First-principles data

Calculations on cubic InSc$_3$O$_6$ (Ia$\bar{3}$) with r2SCAN yield a unit-cell volume (Z = 8) of 976.8 Å³.
With PET-OMat-S (machine-learned potential), we obtain for SrSbAs (Cmcm) a unit-cell volume (12 atoms) of 351.0 Å³.
With PBEsol, we obtain for tetragonal Hg$_4$CdTe$_5$ (I$\bar{4}$) a unit-cell volume of 690.5 Å³, a number of formula units Z of 2 and a volume per atom of 34.52 Å³.
Calculations on orthorhombic NbTaSi (Fmmm) with PBEsol yield a unit-cell volume of 381.7 Å³ and a number of formula units Z of 8.
With r2SCAN, we obtain for orthorhombic Sn$_4$Ag$_4$Ho$_3$ (Immm) a unit-cell volume of 503.6 Å³ and a number of formula units Z of 2.
With r2SCAN, we obtain for cubic Co$_2$HfMg (Fm$\bar{3}$m) a unit-cell volume (16 atoms) of 233.9 Å³ and a volume per atom of 14.62 Å³.
Calculations on YZn2 (Fd-3m) with r2SCAN yield a unit-cell volume of 451.2 Å³ and a number of atoms in the cell of 24.
With Stillinger-Weber (force field), we obtain for Hg2Zn3STe4 (R3m) a unit-cell volume (hexagonal axes, 30 atoms) of 847.5 Å³.